DFT results

- BaSrLa4Zn2O10 in I422: r2SCAN+D3(BJ)-ATM volume 15.0 Å³/atom